compound	space group	method	result
K$_{2}$SnAs$_{2}$S$_{6}$	No. 147	r2SCAN+rVV10	electron mass (in the ab plane) 0.42 m_e; electron mass (along c) 1.1 m_e
C6H4BO2Cl	C2/c	r2SCAN+rVV10	electron mass (along b) 1.3 m_e; electron mass (at 21° from [101]) 1.6 m_e; electron mass (at 4° from [10−1]) 8.6 m_e
KMnRhCl$_{6}$	No. 149	r2SCAN+U+rVV10	electron mass (in the ab plane) 7.9 m_e; electron mass (along c) 4.6 m_e
C$_{9}$H$_{22}$ClNO$_{6}$	No. 2	r2SCAN+rVV10	electron mass (at 12° from c) 1.2 m_e; electron mass (at 5° from [1−10]) 2.2 m_e; electron mass (at 18° from [110]) 4.1 m_e
AgPtAuF6	P-31c	r²SCAN	electron mass (in the ab plane) 0.60 m_e; electron mass (along c) 0.64 m_e
C$_{23}$H$_{14}$N$_{2}$	No. 4	r2SCAN+rVV10	electron mass (along b) 4.6 m_e; electron mass (along c) 6.0 m_e
CuTaPS$_{5}$	No. 2	r2SCAN+rVV10	electron mass (along a) 0.59 m_e; electron mass (at 9° from the normal to the ac plane) 3.0 m_e; electron mass (at 3° from the normal to the ab plane) 13 m_e
Ca2ZrWO6	P21/c	r2SCAN+U	electron mass (at 2° from the normal to the ab plane) 1.4 m_e; electron mass (at 2° from a) 5.6 m_e; electron mass (along b) 8.8 m_e
BaCoPuO6	P-31c	r2SCAN+U	electron mass (in the ab plane) 7.3 m_e; electron mass (along c) 34 m_e
CuCoFeF$_{6}$	No. 102	r2SCAN+U	electron mass (in the ab plane) 9.5 m_e; electron mass (along c) 4.7 m_e
Li$_{2}$TiV$_{2}$O$_{6}$	No. 2	r2SCAN+U	electron mass (at 3° from a) 1.8 m_e; electron mass (at 17° from the normal to the ac plane) 3.9 m_e; electron mass (at 19° from c) 4.7 m_e
CsCaCuH4	P21/m	r²SCAN	electron mass (at 25° from the normal to the bc plane) 0.70 m_e; electron mass (along b) 0.79 m_e; electron mass (at 5° from [10−1]) 1.7 m_e
Rb$_{4}$BiH	No. 63	r2SCAN+rVV10	electron mass (along c) 0.28 m_e; electron mass (along b) 0.28 m_e; electron mass (along a) 0.32 m_e
CsLaTeS	No. 160	r2SCAN+rVV10	electron mass (in the ab plane) 0.56 m_e; electron mass (along c) 0.66 m_e
Zn$_{2}$Fe(PO$_{4}$)$_{2}$	No. 2	r2SCAN+U	electron mass (at 9° from [1−10]) 0.42 m_e; electron mass (at 8° from [110]) 0.43 m_e; electron mass (at 2° from c) 0.47 m_e
CaAgCl$_{3}$	No. 12	r2SCAN+rVV10	electron mass (at 2° from a) 0.56 m_e; electron mass (along b) 0.58 m_e; electron mass (at 2° from the normal to the ab plane) 0.72 m_e
Ga2SnO4	Ama2	r²SCAN	electron mass (along c) 0.88 m_e; electron mass (along b) 0.90 m_e; electron mass (along a) 1.1 m_e
magnesium silicofluoride	No. 148	r²SCAN	electron mass (in the ab plane) 0.57 m_e; electron mass (along c) 0.56 m_e
Dion–Jacobson RbSr$_{2}$Ta$_{3}$O$_{10}$	-	r²SCAN	electron mass (in the ab plane) 0.30 m_e
Na$_{2}$CaI$_{2}$Br$_{2}$	No. 12	r2SCAN+rVV10	electron mass (along b) 0.38 m_e; electron mass (at 16° from [10−1]) 0.96 m_e; electron mass (at 23° from [101]) 1.4 m_e
C19H16FN3O	P-1	r2SCAN+rVV10	electron mass (along a) 5.2 m_e; electron mass (at 11° from the normal to the ab plane) 37 m_e
tetragonal RbNi(CN)₂Br	I4/mmm, tetragonal	r²SCAN	electron mass (in the ab plane) 26 m_e; electron mass (along c) 2.4 m_e
KTl$_{4}$F$_{5}$	No. 87	r²SCAN	electron mass (in the ab plane) 0.48 m_e; electron mass (along c) 1.3 m_e
Mg2Nb2O7	P-1	r²SCAN	electron mass (at 44° from the normal to the ac plane) 3.6 m_e; electron mass (at 39° from the normal to the bc plane) 5.6 m_e; electron mass (at 30° from c) 13 m_e
YSiBO$_{5}$	No. 152	r²SCAN	electron mass (in the ab plane) 3.2 m_e; electron mass (along c) 2.1 m_e
Yb$_{6}$IrO$_{12}$	No. 148	r²SCAN	electron mass (in the ab plane) 8.2 m_e; electron mass (along c) 4.3 m_e
KZnSeF	No. 186	r²SCAN	electron mass (in the ab plane) 0.17 m_e; electron mass (along c) 0.74 m_e
Fr$_{2}$BaAm$_{2}$O$_{7}$	No. 139	r²SCAN	electron mass (in the ab plane) 2.7 m_e
K3I2Br	Immm	r2SCAN+rVV10	electron mass (along c) 0.35 m_e; electron mass (along b) 0.36 m_e; electron mass (along a) 0.37 m_e
C$_{8}$H$_{16}$HgN$_{6}$S$_{2}$	No. 15	r2SCAN+rVV10	electron mass (along b) 1.2 m_e; electron mass (at 4° from the normal to the bc plane) 1.6 m_e; electron mass (at 4° from c) 8.0 m_e
Li2Cu4S3	C2/m	r²SCAN	electron mass (at 2° from c) 0.56 m_e; electron mass (along b) 2.7 m_e; electron mass (at 2° from the normal to the bc plane) 3.3 m_e
iridium triiodide	No. 148	r2SCAN+rVV10	electron mass (in the ab plane) 2.7 m_e; electron mass (along c) 1.3 m_e